1. CsCl-type GdCu: r²SCAN (remark: metallic, and in good metals electrons carry most of the heat) bulk over shear modulus 2.04, longitudinal sound speed 3.70 km/s, transverse sound speed 2.01 km/s, mean sound speed 2.25 km/s, Debye temperature 241 K, minimum lattice thermal conductivity 0.56 W/(m K)
2. ScPtCoIn in F-43m: PET-OMat-S (machine-learned potential) longitudinal speed of sound in a polycrystal 4.263 km/s, transverse speed of sound in a polycrystal 2.013 km/s, elastic Debye temperature 263.8 K
3. Cu2CdSiSe2S2 in C2, monoclinic, fluorine substitutional on sulfur (F_S): r2SCAN with HSE06 band edges transition level above valence band (+1/-1) 1.58 eV, transition level below conduction band (+1/-1) 0.28 eV
4. Sc2TeSe2 in Immm, orthorhombic: r2SCAN+rVV10 mean electron effective mass 0.59 m_e
5. melilite-type Ba2MnSi2O7: r2SCAN+U mean electron effective mass 0.51 m_e
6. TeSe2 in C2/m, monoclinic, +2% uniaxial strain along [001], other dimensions held: optB86b-vdW (remark: doubtful: it relaxed to a cell whose proportions differ from the given one's by over 8%) lowest optical phonon at the zone centre (negative if imaginary) -68.55 cm⁻¹
7. CsRbAl2As2O7 in Imm2, orthorhombic: r²SCAN energy above hull 9 meV/atom, cohesive energy 4.94 eV/atom, density 3.73 g/cm³
8. HfMnSi in Pnma, orthorhombic, (112) slab: r²SCAN surface energy 2.08 J/m2
9. NiPd2Pt3 in C2/c: r²SCAN field gradient Vzz (Ni) -1.93 ×10²¹ V/m², field gradient's asymmetry (Ni) 0.33, quadrupole coupling size (Ni) 7.57 MHz, highest NQR line (Ni) 3.85 MHz, field gradient Vzz (Pd) 1.48 ×10²¹ V/m², field gradient's asymmetry (Pd) 0.86
10. ilmenite-type CdGeO3, (0001) slab: the study of adsorption in HSE06+D4 (starting from r2SCAN's structures) (remark: at this coverage) adsorption energy of H by HSE06+D4 0.46 eV
11. Sr3ScP3 in P2_1/c, monoclinic, strontium vacancy defect (Vac_Sr), site 4e at 0.31 0.74 0.79, in the growth that favours it most: r2SCAN+rVV10 with HSE06 band edges (remark: further charges may be stable) formation energy with Fermi level at valence band top (charge +3) 1.93 eV, formation energy with Fermi level at valence band top (charge +2) 2.27 eV, formation energy with Fermi level at valence band top (charge +1) 3.46 eV, formation energy with Fermi level at valence band top (charge 0) 4.23 eV, formation energy with Fermi level at valence band top (charge -1) 4.34 eV, formation energy with Fermi level at valence band top (charge -2) 5.07 eV
12. crystalline Mo/a-ZrO2 interface, interfacial oxygen 4.5 nm⁻²: r2SCAN with HSE06 band edges (remark: a learned potential made the glass; doubtful) hole barrier 3.662 eV
13. CsAsCl6 in F-43m, cubic: MS-B86bl mean electron effective mass 1.57 m_e
14. Tl2PaTe3 in C2/m, monoclinic: r2SCAN+rVV10 formation energy -0.73 eV/atom
15. Li6TaSe4Br3 in R3: HSE06 calculated band gap 3.65 eV
16. CaCu2In3 in Cmcm, orthorhombic: r²SCAN bulk modulus 58 GPa
17. CaPtH4 in Immm, orthorhombic, (100) slab, 7.7 Å film: PET-MAD-S 1.6 (machine-learned potential) surface energy 0.54 J/m2
18. NbMnB3 in Cmcm: r2SCAN+SOC magnetic anisotropy constant 0.51 MJ/m³, magnetic anisotropy energy 0.14 meV per magnetic atom
19. TiAs in P63/mmc, (10-11) surface: r²SCAN surface energy 1.31 J/m2
20. La4RuRh2 in C2/m, monoclinic: r²SCAN states at the Fermi level 0.50 per eV per atom
21. Mg5Al7O16 in P2/m, monoclinic: r2SCAN+rVV10 bulk modulus 191 GPa
22. SrAg2GaS4 in I-42m, (100) surface, 10.1 Å film: HISS (remark: doubtful: it includes the strain energy of another functional's geometry) surface energy 0.43 J/m2
23. CaPt2InSn in P2_1/m, monoclinic: r²SCAN elastic constant (C46) -6.2 GPa
24. NbMoBr6Cl4 in P1, triclinic: HSE06 calculated least direct gap 1.40 eV
25. CaBi2 in I4_1/amd, tetragonal: r2SCAN+rVV10 plasma frequency 4.31 eV, rms Fermi velocity 8.57 ×10⁵ m/s, resistivity times mean free path 25.3 ×10⁻¹⁶ Ω m², lowest plasma frequency 1.40 eV, highest plasma frequency 5.19 eV, resistivity times mean free path along best axis 17.9 ×10⁻¹⁶ Ω m²
26. Zn2SeTe in I-42d, tetragonal: PET-OMat-S+D3(BJ) (machine-learned potential) lowest optical phonon at the zone centre (negative if imaginary) 54.53 cm⁻¹, mean lattice thermal conductivity at 300 K 10.02 W/(m K), lattice thermal conductivity across the c axis at 300 K 10.18 W/(m K), lattice thermal conductivity along the c axis at 300 K 9.678 W/(m K), mean lattice thermal conductivity at 300 K with a single isotope of each element 10.37 W/(m K)
27. Ca3Rh9Sn3Si2 in P-62m, hexagonal: r²SCAN nearest neighbours (Rh–Si) 2.37 Å, nearest neighbours (Rh–Sn) 2.68 Å, nearest neighbours (Ca–Rh) 2.94 Å
28. Ca2MnI6 in P-31m, trigonal, at 1 GPa: HSE06 calculated band gap 4.00 eV
29. Fe7Ge in I4/mmm: r²SCAN net magnetic moment 2.32 μB/atom
30. La2MgZn2 in Cmmm, orthorhombic: r²SCAN electrons per atom (filled shells, La 5d) 2.8, band centre from the Fermi level (filled shells, La 5d) -1.40 eV, electrons per atom (filled shells, La 4f) 0.1, band centre from the Fermi level (filled shells, La 4f) -0.91 eV, electrons per atom (filled shells, Zn 3d) 9.9, band centre from the Fermi level (filled shells, Zn 3d) -7.29 eV
31. TiFeSi in Pnma: PBEsol shear modulus 98 GPa, Young's modulus 252 GPa
32. Hf3Ni6Si8 in P4/mmm, tetragonal: r²SCAN volume 13.6 Å³/atom